DFT results

With HSE06 hybrid DFT, we obtain for Si on Hf's site next to interstitial F in monoclinic HfO2 (space group P21/c) (remark: the host may rearrange around Si_Hf–F_i(0); Si_Hf–F_i can rearrange into a lower defect; the host may rearrange around F_i(0); F_i can rearrange into a lower defect) a pair binding energy for neutral defects (positive = bound) of 0.90 eV.